Calculated properties

| compound | symmetry | system | functional | remark | result |
|---|---|---|---|---|---|
| Nb7Mn6 | R-3m | - | PBEsol+DMFT | - | Sommerfeld coefficient 96.66 mJ/(mol K²) |
| Ca2MgPt2In3 | Cm | - | r²SCAN | - | E_hull 3 meV per atom; E_coh 3.86 eV/atom; DOS at EF 0.44 per eV per atom; band value of the electronic specific heat coefficient 8.32 mJ/(mol K²); ρ 7.71 g cm⁻³; E_form (SOC) -0.793 eV/atom |
| Cr2MnGa | Imm2 | - | r²SCAN | - | E_hull 44 meV per atom; E_coh 3.33 eV/atom; DOS at EF 0.48 per eV per atom; band value of the electronic specific heat coefficient 4.52 mJ/(mol K²); ρ 6.76 g cm⁻³ |
| Dy3PdIn5 | P-62m | - | PBEsol+DMFT | - | Sommerfeld coefficient 7.884 mJ/(mol K²) |
| glassy Zn0.66In0.34O1.17 | - | - | r²SCAN+rVV10 | a learned potential made the glass | S_vib(300 K) 2.83 k_B per atom; zero-point energy per atom 57.7 meV per atom |
| MgRuCo2C | P4/mmm | under biaxial strain of +3% in the (001) plane, other dimensions fixed | PBEsol+DMFT | - | Sommerfeld coefficient 43.985 mJ/(mol K²) |
| La2MnZrS6 | P21/c | - | r²SCAN | - | constant-volume heat capacity (Cv, 50 K) 67 J/(mol K); constant-volume heat capacity (Cv, 100 K) 147 J/(mol K); constant-volume heat capacity (Cv, 200 K) 213 J/(mol K); constant-volume heat capacity (Cv, 298 K) 231 J/(mol K); constant-volume heat capacity (Cv, 600 K) 245 J/(mol K); constant-volume heat capacity (Cv, 1000 K) 248 J/(mol K) |
| BiNiSe | P213 | - | r²SCAN | - | constant-volume heat capacity (Cv, 50 K) 28.2 J/(mol K); constant-volume heat capacity (Cv, 100 K) 54.6 J/(mol K); constant-volume heat capacity (Cv, 200 K) 68.7 J/(mol K); constant-volume heat capacity (Cv, 298 K) 72.0 J/(mol K); constant-volume heat capacity (Cv, 600 K) 74.1 J/(mol K); constant-volume heat capacity (Cv, 1000 K) 74.7 J/(mol K) |
| NiIrPt | Imma | under an applied pressure of 4.5 GPa | PBEsol+DMFT | - | Sommerfeld coefficient 13.089 mJ/(mol K²) |
| NaMn3(CO3)4 | R32 | - | r²SCAN+U | - | E_hull 19 meV per atom; DOS at EF 0.25 per eV per atom; band value of the electronic specific heat coefficient 12.0 mJ/(mol K²); ρ 3.32 g cm⁻³ |
| Ag2CdSiTeS3 | Cm | - | r²SCAN | - | phonon entropy at 50 K 62.4 J/(mol K); phonon entropy at 100 K 131.2 J/(mol K); phonon entropy at 200 K 232.8 J/(mol K); phonon entropy at 298 K 302.4 J/(mol K); phonon entropy at 600 K 435.2 J/(mol K); phonon entropy at 1000 K 536.0 J/(mol K) |
| La2CoN | Immm | - | r²SCAN+rVV10 | - | E_hull 137 meV per atom; E_coh 5.25 eV/atom; DOS at EF 0.51 per eV per atom; band value of the electronic specific heat coefficient 4.80 mJ/(mol K²); ρ 6.09 g cm⁻³ |
| Sr3Ag2Al4 | C2/m | - | r²SCAN | - | E_hull 52 meV per atom; E_coh 3.08 eV/atom; DOS at EF 0.50 per eV per atom; band value of the electronic specific heat coefficient 10.71 mJ/(mol K²); ρ 4.02 g cm⁻³ |
| Ca2TiTaN4 | P2/m | - | r²SCAN | - | E_hull 37 meV per atom; E_coh 6.05 eV/atom; DOS at EF 0.23 per eV per atom; band value of the electronic specific heat coefficient 4.32 mJ/(mol K²); ρ 6.43 g cm⁻³; E_form (SOC) -1.556 eV/atom |
| Pd2NiSi4 | C2/m | [100] axis strained by +1.6%, remaining dimensions unchanged | PBEsol+DMFT | - | Sommerfeld coefficient 5.607 mJ/(mol K²) |
| SrMgCo2Ge2 | P-3m1 | - | r²SCAN | - | E_hull 67 meV per atom; E_coh 3.76 eV/atom; DOS at EF 0.50 per eV per atom; band value of the electronic specific heat coefficient 7.02 mJ/(mol K²); ρ 5.64 g cm⁻³ |